First-principles data

Pb3ZnSn2Te6 [Amm2] by DFT-HSE06 (remark: doubtful: the gap is so narrow that the bands may be crossed or inverted) → calculated E_gap 0.11 eV
YCoRuGe₂ [I4̄m2] by DFT-HSE06 → calculated E_gap 0.00 eV
Ba₂AlTaO₆ [Fm3̄m], 5 GPa by DFT-PBEsol → calculated E_gap 3.63 eV
CmB₄O₈ [C2/c] by DFT-HSE06 → calculated E_gap 0.00 eV
stannite Ag₂CoSnS₄, -0.8% equibiaxial strain in (100) by HISS → calculated E_gap 2.19 eV
RbLiCoBr₄ [P2₁/m] by r²SCAN+U+rVV10 → calculated E_gap 2.86 eV
SrCaPdAg [F4̄3m] by DFT-r2SCAN → calculated E_gap 0.00 eV
TaNb₃Ni₂ [Amm2] by DFT-r2SCAN → calculated E_gap 0.00 eV
CsBrF₆ [R3̄m], +2.25% equibiaxial strain in (112̄0) by DFT-HSE06 → calculated E_gap 5.26 eV
Ca₄N₂S [Cmcm] by GW (G0W0 from r²SCAN) → calculated E_gap 2.10 eV
Ca2IrGa6 [C2/m] by DFT-r2SCAN → calculated E_gap 0.00 eV
Cr2FePtNi2 [P4mm] by DFT-PBEsol → calculated E_gap 0.00 eV
CdBe₄Te₅ [P4̄m2] by DFT-HSE06 → calculated E_gap 2.30 eV
VSeTe [C2/m] by DFT-HSE06 → calculated E_gap 0.00 eV
Ca₃ErTi₄O₁₂ [Pm] by DFT-HSE06 (remark: 4f levels left out) → calculated E_gap 0.00 eV
BeSe [P4₂/mnm] by DD-RSH-CAM → calculated E_gap 4.22 eV [experiment: BeSe (adamantine, F-43m): band gap = 4.3 eV (300 K)]